ScPtAl4Ge2 in No. 166
functional: r²SCAN
DOS at EF: 0.21 per eV per atom

ordered Sn0.25Ge0.5Si0.25 in No. 122
functional: r²SCAN
dominant Raman mode frequency: 386 1/cm
percentage share of the strongest Raman line in the spectrum's area: 20
scattering efficiency of the strongest Raman line: 11000 ×10⁻⁹ per cm per sr
Raman efficiency summed over all modes: 55000 ×10⁻⁹ per cm per sr
average ion-clamped dielectric constant: 16.16

Tl3Mg2MnCl9 in No. 164
functional: HSE
calculated band gap Eg: 4.94 eV

SrZrAu2 in No. 123
functional: PET-OMat-S (machine-learned potential)
bulk modulus B0: 64 GPa

W6Fe6C in No. 227
functional: r²SCAN
magnetization M: 1.08 μB/atom

FrKMnBr4 in No. 11
functional: r2SCAN+U+rVV10
Weiss temperature θW: -5.2 K

V(110)/LiF(110) stack
functional: r2SCAN+rVV10
remark: this method failed a lab check: a work of adhesion's change between two substrates
work of separation: 0.790 J m-2
effective work of adhesion min(W_sep, 2γ_metal): 0.791 J m-2
wetting angle θ: 137 °

Li4FeH6 in No. 167
functional: r²SCAN
electron effective mass mn* (density of states): 2.4 m0
CB effective density of states at 300 K: 9.4e+19 cm⁻³
splitting between the lowest and second-lowest conduction bands: 0.00 eV
hole mass: 13 m0
valence-band density-of-states effective mass: 18 m0
Nv at 300 K: 1.9e+21 cm⁻³